Calculated properties

olivine-type Lu2S4Zn by r2SCAN -> CBM effective mass 0.62 m0
BaCsF7Mg2 (space group P4/mmm) by r2SCAN -> CBM effective mass 0.55 m0